DFT results

Formula & Space group & Method & Result \\
\hline
C12H11NO3S2 & P21 & r2SCAN+rVV10 & occupation n_2p per N atom 2.8; centre of gravity of the occupied N 2p states with respect to the top of the valence band -7.04 eV; occupation n_3p per S atom 4.0; centre of gravity of the occupied S 3p states with respect to the top of the valence band -2.58 eV \\
Cd2PSb3Sn2 & C2 & r2SCAN+rVV10 & occupation n_4d per Cd atom 10; centre of gravity of the occupied Cd 4d states with respect to the top of the valence band -8.81 eV; occupation n_5s per Sn atom 1.4; centre of gravity of the occupied Sn 5s states with respect to the top of the valence band -8.11 eV; occupation n_5p per Sn atom 2.3; occupation n_5s per Sb atom 1.7 \\
AsBaN & C2/m & r2SCAN+rVV10 & occupation n_2p per N atom 3.3; occupied N 2p band centre relative to EF -7.35 eV \\
Ag8MnSe6 & Pmn21 & DFT (r2SCAN) & occupation n_4d per Ag atom 9.8; occupied Ag 4d band centre relative to EF -3.90 eV; occupation n_3d per Mn atom 5.4; occupied Mn 3d band centre relative to EF -3.01 eV; occupation n_4p per Se atom 4.8; occupied Se 4p band centre relative to EF -2.96 eV \\
Mo3O12Rb2Zr & C2/c & DFT (r2SCAN) & occupation n_4p per Rb atom 6.0; centre of gravity of the occupied Rb 4p states with respect to the top of the valence band -7.94 eV; occupation n_4d per Zr atom 1.7; centre of gravity of the occupied Zr 4d states with respect to the top of the valence band -3.03 eV; occupation n_4d per Mo atom 3.4; centre of gravity of the occupied Mo 4d states with respect to the top of the valence band -3.40 eV \\
LaPd3Si & Imma & DFT (r2SCAN) & occupation n_3p per Si atom 3.0; occupied Si 3p band centre relative to EF -3.43 eV \\
C2GeHf4Si & P-6m2 & DFT (r2SCAN) & occupation n_5d per Hf atom 3.0; occupation n_4s per Ge atom 1.4; occupied Ge 4s band centre relative to EF -8.84 eV; occupation n_4p per Ge atom 2.8; occupied Ge 4p band centre relative to EF -3.05 eV; occupation n_3p per Si atom 2.8 \\
Rb4OsO4 & I4/m & DFT (r2SCAN) & occupation n_4p per Rb atom 5.9; centre of gravity of the occupied Rb 4p states with respect to the top of the valence band -11.73 eV; occupation n_5d per Os atom 5.7; centre of gravity of the occupied Os 5d states with respect to the top of the valence band -3.54 eV; occupation n_2p per O atom 5.1; centre of gravity of the occupied O 2p states with respect to the top of the valence band -3.32 eV \\
AuGaN2V4 & P-6m2 & DFT (r2SCAN) & occupation n_3d per V atom 3.7; occupied V 3d band centre relative to EF -2.60 eV; occupation n_5d per Au atom 9.6; occupied Au 5d band centre relative to EF -4.90 eV; occupation n_4s per Ga atom 1.2; occupied Ga 4s band centre relative to EF -6.72 eV \\
Cs2HgF6 & P63mc & DFT (r2SCAN) & occupation n_5p per Cs atom 6.0; centre of gravity of the occupied Cs 5p states with respect to the top of the valence band -4.57 eV; occupation n_5d per Hg atom 9.3; centre of gravity of the occupied Hg 5d states with respect to the top of the valence band -5.53 eV; occupation n_2p per F atom 5.6; centre of gravity of the occupied F 2p states with respect to the top of the valence band -1.67 eV \\
BFe2O12P3 & P63/m & r2SCAN+U & occupation n_3d per Fe atom 5.6; centre of gravity of the occupied Fe 3d states with respect to the top of the valence band -5.61 eV; occupation n_2p per B atom 1.1; centre of gravity of the occupied B 2p states with respect to the top of the valence band -6.17 eV; occupation n_3p per P atom 1.1; centre of gravity of the occupied P 3p states with respect to the top of the valence band -5.30 eV \\
F6RbScZn & Imma & DFT (r2SCAN) & occupation n_2p per F atom 5.7; centre of gravity of the occupied F 2p states with respect to the top of the valence band -2.97 eV \\